DFT results

r2SCAN+rVV10 gives P63/mmc Zr2InN(0001) on Pca21 CoAsS(010) a minimum interfacial distance of 2.38 Å and an interface dipole barrier of -0.40 eV.